Calculated properties

Within r2SCAN meta-GGA, Ni2RhPd (space group Pmmm) is found to have an energy above hull of 40 meV/atom, a cohesive energy of 4.68 eV/atom, a states at Fermi level of 0.93 per eV per atom, an unenhanced Sommerfeld coefficient of 8.76 mJ/(mol K²) and a density of 10.7 g/cm³. Mn1 Rb2 S2 (space group Ibam) was studied in r²SCAN+rVV10, where its vibrational entropy (50 K) equals 32.5 J/(mol K), its vibrational entropy (100 K) equals 81.0 J/(mol K), its vibrational entropy (200 K) equals 150.5 J/(mol K), its vibrational entropy (298 K) equals 196.5 J/(mol K), its vibrational entropy (600 K) equals 281.5 J/(mol K) and its vibrational entropy (1000 K) equals 344.5 J/(mol K). Pb2SbI (space group R-3m) was studied in DFT (PBEsol), where its lowest optical phonon at the zone centre (negative if imaginary) equals 50.00 cm⁻¹, its mean linear thermal expansion coefficient at 300 K equals 19.85 10⁻⁶/K, its mean Grüneisen parameter at 300 K equals 1.805, its heat capacity at constant pressure at 300 K equals 101.88 J/(mol K) and its entropy at 298.15 K equals 222.16 J/(mol K). Lu2 Pt1 (space group Pnma) was studied in r2SCAN meta-GGA, where its energy above hull equals 0.0 meV/atom, its cohesive energy equals 5.83 eV/atom, its states at Fermi level equals 0.80 per eV per atom, its unenhanced Sommerfeld coefficient equals 5.61 mJ/(mol K²), its density equals 13.06 g/cm³ and its formation energy with spin-orbit coupling equals -1.052 eV/atom. Ni2 Pt1 V1 (space group I-4m2) was studied in r2SCAN meta-GGA, where its energy above hull equals 0.0 meV/atom, its cohesive energy equals 5.29 eV/atom, its states at Fermi level equals 0.71 per eV per atom, its unenhanced Sommerfeld coefficient equals 6.72 mJ/(mol K²), its density equals 12.36 g/cm³ and its formation energy with spin-orbit coupling equals -0.381 eV/atom. Cs2S (space group Pnma) was studied in r²SCAN+rVV10, where its isochoric heat capacity (50 K) equals 47.7 J/(mol K), its isochoric heat capacity (100 K) equals 64.5 J/(mol K), its isochoric heat capacity (200 K) equals 71.7 J/(mol K), its isochoric heat capacity (298 K) equals 73.5 J/(mol K), its isochoric heat capacity (600 K) equals 74.4 J/(mol K) and its isochoric heat capacity (1000 K) equals 74.7 J/(mol K). C2 Ga1 Hf4 Zn1 (space group P-6m2) was studied in r2SCAN meta-GGA, where its energy above hull equals 70 meV/atom, its cohesive energy equals 6.35 eV/atom, its states at Fermi level equals 0.37 per eV per atom, its unenhanced Sommerfeld coefficient equals 6.96 mJ/(mol K²), its density equals 11.14 g/cm³ and its formation energy with spin-orbit coupling equals -0.727 eV/atom. Ba1 Np2 Rh1 S4 (space group Cmcm) was studied in r2SCAN meta-GGA, where its energy above hull equals 64 meV/atom, its cohesive energy equals 5.41 eV/atom, its states at Fermi level equals 0.32 per eV per atom, its unenhanced Sommerfeld coefficient equals 6.08 mJ/(mol K²), its density equals 7.37 g/cm³ and its formation energy with spin-orbit coupling equals -1.861 eV/atom. Bi1 Br8 Ra6 (space group R-3) was studied in r²SCAN+rVV10, where its energy above hull equals 88 meV/atom, its cohesive energy equals 3.73 eV/atom, its states at Fermi level equals 0.37 per eV per atom, its unenhanced Sommerfeld coefficient equals 12.9 mJ/(mol K²), its density equals 5.67 g/cm³ and its formation energy with spin-orbit coupling equals -2.095 eV/atom. Within r2SCAN meta-GGA, La5 Sn2 Zn1 (space group I4/mcm) is found to have an energy above hull of 83 meV/atom, a cohesive energy of 4.02 eV/atom, a states at Fermi level of 0.84 per eV per atom, an unenhanced Sommerfeld coefficient of 15.84 mJ/(mol K²), a density of 6.57 g/cm³ and a formation energy with spin-orbit coupling of -0.561 eV/atom. Within PBEsol+DMFT, niobium ditelluride (NbTe2) (space group Pa-3) is found to have an electronic heat capacity coefficient γ of 33.12 mJ/(mol K²). Experimentally, NbTe2 (C2/m) has a Sommerfeld coefficient of 3 mJ/(mol K²). YScP2 (space group R-3m) was studied in PET-OMAD-S (machine-learned potential), where its entropy at 298.15 K equals 102.40 J/(mol K). Within r²SCAN+rVV10, La3 Se4 Sr1 (space group Cmmm) is found to have an energy above hull of 32 meV/atom, a cohesive energy of 5.45 eV/atom, a states at Fermi level of 0.50 per eV per atom, an unenhanced Sommerfeld coefficient of 9.52 mJ/(mol K²) and a density of 5.97 g/cm³. Al6 Mo1 Ti1 (space group P4/mmm) was studied in r2SCAN meta-GGA, where its energy above hull equals 0.0 meV/atom, its cohesive energy equals 4.38 eV/atom, its states at Fermi level equals 0.22 per eV per atom, its unenhanced Sommerfeld coefficient equals 4.16 mJ/(mol K²) and its density equals 4.19 g/cm³. Al3 Fe1 Sc12 (space group Cmmm) was studied in r2SCAN meta-GGA, where its energy above hull equals 81 meV/atom, its cohesive energy equals 4.14 eV/atom, its states at Fermi level equals 0.78 per eV per atom, its unenhanced Sommerfeld coefficient equals 29.6 mJ/(mol K²) and its density equals 3.25 g/cm³. Within r²SCAN, quasi-harmonic to first order, at constant pressure, with the electrons' part, if any, copper germanide (Cu3Ge) (space group P63/mmc) is found to have a heat capacity at constant pressure at 300 K by r2SCAN of 100.4 J/(mol K). Within r2SCAN meta-GGA, In2 Pt4 Sc1 Y1 (space group P-6m2) is found to have an energy above hull of 22 meV/atom, a cohesive energy of 5.49 eV/atom, a states at Fermi level of 0.56 per eV per atom, an unenhanced Sommerfeld coefficient of 10.48 mJ/(mol K²), a density of 12.22 g/cm³ and a formation energy with spin-orbit coupling of -0.999 eV/atom. Within r2SCAN meta-GGA, Au1 Ba1 Si3 Sr1 (space group Fmmm) is found to have an energy above hull of 18 meV/atom, a cohesive energy of 4.20 eV/atom, a states at Fermi level of 0.16 per eV per atom, an unenhanced Sommerfeld coefficient of 2.34 mJ/(mol K²), a density of 5.61 g/cm³ and a formation energy with spin-orbit coupling of -0.669 eV/atom. Within r2SCAN meta-GGA, lithium borocarbide (LiBC) (space group P63/mmc) is found to have a vibrational entropy (50 K) of 0.3 J/(mol K), a vibrational entropy (100 K) of 1.8 J/(mol K), a vibrational entropy (200 K) of 12.3 J/(mol K), a vibrational entropy (298 K) of 24.9 J/(mol K), a vibrational entropy (600 K) of 60.3 J/(mol K) and a vibrational entropy (1000 K) of 93.6 J/(mol K). zirconium diselenide (ZrSe2) (space group C2/m) was studied in r2SCAN meta-GGA, where its lowest optical phonon at the zone centre (negative if imaginary) equals 51.37 cm⁻¹, its mean linear thermal expansion coefficient at 300 K equals 12.05 10⁻⁶/K, its mean Grüneisen parameter at 300 K equals 0.946, its heat capacity at constant pressure at 300 K equals 72.33 J/(mol K) and its entropy at 298.15 K equals 114.60 J/(mol K). Within r²SCAN, harmonic, at constant volume, Nb2 Ni1 Si2 (space group C2/m) is found to have a harmonic heat capacity at 298 K by r2SCAN of 107.5 J/(mol K). Fe2 Ni1 P2 Ru1 (space group Pmc21) was studied in r2SCAN meta-GGA, where its energy above hull equals 22 meV/atom, its cohesive energy equals 4.95 eV/atom, its states at Fermi level equals 0.40 per eV per atom, its unenhanced Sommerfeld coefficient equals 5.64 mJ/(mol K²) and its density equals 8.12 g/cm³. Au9 Mg11 Pd4 (space group Cmmm) was studied in r2SCAN meta-GGA, where its energy above hull equals 43 meV/atom, its cohesive energy equals 3.34 eV/atom, its states at Fermi level equals 0.30 per eV per atom, its unenhanced Sommerfeld coefficient equals 17.0 mJ/(mol K²), its density equals 9.96 g/cm³ and its formation energy with spin-orbit coupling equals -0.591 eV/atom. Nb3 Se6 Sn1 (space group P6322) was studied in r2SCAN meta-GGA, where its energy above hull equals 0.0 meV/atom, its cohesive energy equals 4.71 eV/atom, its states at Fermi level equals 0.35 per eV per atom, its unenhanced Sommerfeld coefficient equals 8.3 mJ/(mol K²), its density equals 6.02 g/cm³ and its formation energy with spin-orbit coupling equals -0.932 eV/atom. Within r²SCAN, harmonic, Cu2 K1 Se4 V1 (space group Ama2) is found to have a ratio of the lowest phonon gap's upper edge to its lower (1 if there is no gap) by r2SCAN of 1.05, a zero-point energy by r2SCAN of 29.1 meV per atom and a vibrational entropy at 298 K by r2SCAN of 307.2 J/(mol K). Within r2SCAN meta-GGA, Ag5 Al1 Zn6 (space group Immm) is found to have an energy above hull of 38 meV/atom, a cohesive energy of 2.24 eV/atom, a states at Fermi level of 0.26 per eV per atom, an unenhanced Sommerfeld coefficient of 7.2 mJ/(mol K²) and a density of 8.59 g/cm³. Ti6InBi (space group P-6m2) was studied in PBEsol+DMFT, where its electronic heat capacity coefficient γ equals 33.056 mJ/(mol K²). Within r2SCAN meta-GGA, Mg1 Rh2 Zr2 (space group P4/mbm) is found to have an energy above hull of 28 meV/atom, a cohesive energy of 5.46 eV/atom, a states at Fermi level of 0.82 per eV per atom, an unenhanced Sommerfeld coefficient of 9.65 mJ/(mol K²) and a density of 7.32 g/cm³. Hf1 S5 Y2 (space group Pnma) was studied in r2SCAN meta-GGA, where its isochoric heat capacity (50 K) equals 40.0 J/(mol K), its isochoric heat capacity (100 K) equals 104.8 J/(mol K), its isochoric heat capacity (200 K) equals 164.0 J/(mol K), its isochoric heat capacity (298 K) equals 181.6 J/(mol K), its isochoric heat capacity (600 K) equals 195.2 J/(mol K) and its isochoric heat capacity (1000 K) equals 197.6 J/(mol K). Y2FePtC (space group P4/mmm) was studied in r2SCAN meta-GGA, where its energy above hull equals 62 meV/atom, its cohesive energy equals 5.90 eV/atom, its states at Fermi level equals 0.50 per eV per atom, its unenhanced Sommerfeld coefficient equals 5.90 mJ/(mol K²), its density equals 8.15 g/cm³ and its formation energy with spin-orbit coupling equals -0.647 eV/atom. K1 Mn5 Se8 (space group C2/m) was studied in r2SCAN meta-GGA, where its energy above hull equals 16 meV/atom, its cohesive energy equals 3.52 eV/atom, its states at Fermi level equals 0.43 per eV per atom, its unenhanced Sommerfeld coefficient equals 14.3 mJ/(mol K²) and its density equals 5.01 g/cm³. Ga3 Ir1 Sr1 (space group Cmcm) was studied in r2SCAN meta-GGA, where its energy above hull equals 22 meV/atom, its cohesive energy equals 4.07 eV/atom, its states at Fermi level equals 0.44 per eV per atom, its unenhanced Sommerfeld coefficient equals 5.25 mJ/(mol K²), its density equals 8.12 g/cm³ and its formation energy with spin-orbit coupling equals -0.576 eV/atom.